First-principles data

Q: What does BSE on r2SCAN give for SrAlTaO5 (C2/c)?
A: The oxygen K-edge XANES linear dichroic signal is 1.52 Mb and the BSE depth of the lowest-energy O K-edge XAS peak below the CBM is 1.8 eV.

Q: What does r2SCAN give for monoclinic Sr4CaYCu4Ga2O14 (C2)?
A: The second-order elastic constant C44 is 64.6 GPa, the second-order elastic constant C55 is 58.2 GPa, the second-order elastic constant C66 is 55.0 GPa, the second-order elastic constant C15 is -2.3 GPa, the second-order elastic constant C25 is -2.3 GPa and the second-order elastic constant C35 is -6.7 GPa.

Q: What does HSE06 give for orthorhombic Ba2NiH6 (Cmce)?
A: The calculated VBM–CBM gap is 2.69 eV.

Task: estimate the r2SCAN result for Sc4HfGa5 (P4/mmm).
Answer: magnitude of the Sc spin magnetic moment with spin-orbit coupling 0.24 Bohr magnetons

Task: estimate the r2SCAN result for rhombohedral Sc4Au3Al (R-3m).
Answer: mean Sc Bader volume 11.3 Å³, mean Au Bader volume 29.7 Å³ and mean Al Bader volume 21.1 Å³

Task: estimate the optPBE-vdW result for BaLaPt2Bi2 (P-3m1) (on the lattice of BaLaNi2Bi2).
Answer: N(E) within ~0.2 eV of EF 0.394 states/eV per atom

Task: estimate the r2SCAN result for SrSiN2 (I-42d).
Answer: energy above the hull (EAH) 58 meV per atom, atomisation energy per atom 5.34 eV/atom and density 4.54 g cm⁻³

Task: estimate the PBEsol result for triclinic Ag4S3O3 (P1) (remark: without LO-TO splitting).
Answer: ω_max(Γ) 519 cm⁻¹

Q: What does r2SCAN give for Sc3MgN (Pm)?
A: The net spin moment is 0.00 μB/atom.

Task: estimate the r2SCAN result for cubic ZrVRu2 (Fm-3m).
Answer: partial DOS of Zr 4d states at EF per eV and Zr atom 0.21, partial DOS of V 3d states at EF per eV and V atom 0.96 and partial DOS of Ru 4d states at EF per eV and Ru atom 0.39

Task: estimate the r2SCAN result for orthorhombic Ca2AgIn5 (Cmcm).
Answer: Bader partial charge averaged over Ca sites 1.39 e, Bader partial charge averaged over Ag sites -0.89 e and Bader partial charge averaged over In sites -0.38 e

Q: What does r2SCAN give for CuMgGe3N5 (P2221)?
A: The ΔHf is -0.18 eV/atom.

Q: What does r2SCAN + SOC give for conduction-band electrons in jervisite (NaScSi2O6) (remark: The electrons are so heavy that they may hop rather than move in bands, which the calculation assumes)?
A: The thermopower S with 1e+18 carriers/cm³ at 300 K is -766 μV K⁻¹, the thermopower S with 1e+19 carriers/cm³ at 300 K is -568 μV K⁻¹, the thermopower S with 1e+20 carriers/cm³ at 300 K is -371 μV K⁻¹ and the thermopower S with 1e+21 carriers/cm³ at 300 K is -181 μV K⁻¹.

Task: estimate the HSE06 result for F on O's site next to Y on Zr's site in monoclinic ZrO2 (P21/c) (remark: shallow levels aren't counted).
Answer: maximum stable charge 1 e and minimum stable charge -1 e

Task: estimate the r2SCAN result for tetragonal MgCd4SeS4 (I-4).
Answer: ΔHf -0.98 eV/atom

Q: What does PBEsol give for trigonal KCdSbCl6 (P312) ((0001)-plane biaxial strain: -3%, cell clamped out of plane)?
A: The lowest zone-center optical phonon frequency (negative if imaginary) is 22.69 cm⁻¹, the direction-averaged optical dielectric constant is 3.402, the n_avg (long-wavelength limit, mean over directions) is 1.845 and the Δn (ne − no) is -0.166.

Task: estimate the r2SCAN result for SrGe7N10 (Pc).
Answer: energy separation between the two highest valence bands 0.00 eV

Task: estimate the OFR2 result for trigonal IrAg2CuAl4 (P3m1) (-1.6% axial strain in the [11-20] direction).
Answer: calculated VBM–CBM gap 0.00 eV

Q: What does r2SCAN+rVV10 give for tetragonal AgSn2Se4 (I-4)?
A: The reflectivity for light of wavelength 450 nm is 34 %, the reflectivity for light of wavelength 550 nm is 35 %, the reflectivity for light of wavelength 633 nm is 28 % and the reflectivity for light of wavelength 650 nm is 29 %.

Task: estimate the r2SCAN result for Ca2Sn (Pnma).
Answer: second-order elastic constant C11 37.3 GPa, second-order elastic constant C12 24.6 GPa, second-order elastic constant C13 16.5 GPa, second-order elastic constant C22 66.6 GPa, second-order elastic constant C23 30.2 GPa and second-order elastic constant C33 65.7 GPa

Task: estimate the r2SCAN result for tetragonal AgVF6 (P42/mcm) (remark: elastically unstable).
Answer: density 4.32 g cm⁻³

Q: What does r2SCAN give for ScCoIrB2 (I-4m2)?
A: The Bader partial charge averaged over Sc sites is 1.69 e, the Bader partial charge averaged over Co sites is -0.05 e, the Bader partial charge averaged over Ir sites is -1.05 e and the Bader partial charge averaged over B sites is -0.29 e.

Task: estimate the PBEsol+DMFT result for cubic CrMn2Fe (Fm-3m).
Answer: maximum PM-phase persistent d-shell moment 2.093 Bohr magnetons and largest instantaneous d-electron local moment 2.825 Bohr magnetons

Q: What does r2SCAN+rVV10 give for orthorhombic C8H9ClO2 (Pnma)?
A: The average electron effective mass is 4.50 mₑ.